Crystal  Symmetry  System  Theory  Remark  Result
VW4Se10  R3m  -  r2SCAN+rVV10  -  rigidity modulus 33.6 GPa; Young's modulus E 82.5 GPa; Poisson coefficient 0.23; D$_{calc}$ 8.45 g/cm3; bulk modulus of elasticity 37.3 GPa; universal anisotropy factor A$_U$ 5.1
monoclinic PbMg$_2$CdZn$_2$Se$_6$  Cm  -  r²SCAN  doubtful: the cell and its end members may not have kept one structure  enthalpy of mixing ΔH$_{mix}$ from the Cm end members PbCd$_3$Zn$_2$Se$_6$ and PbMg$_3$Zn$_2$Se$_6$ -2.417 meV/atom
tetragonal Cu$_2$Te$_2$O$_5$Br$_2$  P-4  -  HSE  -  calculated minimum vertical gap between the valence and conduction bands 2.86 eV; calculated fundamental gap including spin–orbit effects 2.79 eV
chalcopyrite-ordered Ga$_2$SbAs  -  arsenic self-interstitial, at the allowed chemical potentials that minimize its formation energy  r2SCAN+rVV10 with HSE06 band edges  further charges may be stable  formation energy ΔE$_f$ with the Fermi level at the center of the bandgap 3.31 eV